Calculated properties

VGeSb, (100) film, about 7 Å thick (on the ordered crystal's own axes), with Ti for the outermost V; PBEsol+DMFT; electronic heat capacity coefficient γ 5.478 mJ/(mol K²)
WNi2 (Immm); PBEsol+DMFT; electronic heat capacity coefficient γ 4.869 mJ/(mol K²)
TaNiIr2 (I-4m2); PBEsol+DMFT; electronic heat capacity coefficient γ 14.672 mJ/(mol K²)
Hf2NbAg (P4/mmm); PBEsol+DMFT; electronic heat capacity coefficient γ 9.492 mJ/(mol K²)
TaNbCN (Pmn21); PBEsol+DMFT; electronic heat capacity coefficient γ 3.148 mJ/(mol K²)
ZrTiCu (I4mm); PBEsol+DMFT; electronic heat capacity coefficient γ 4.218 mJ/(mol K²)
L12 TaCo3 (Pm-3m), +0.75% shear strain between [001] and [110]; PBEsol+DMFT; electronic heat capacity coefficient γ 11.428 mJ/(mol K²)
CaLaRu4Ge4 (P4/mmm); PBEsol+DMFT; electronic heat capacity coefficient γ 13.64 mJ/(mol K²)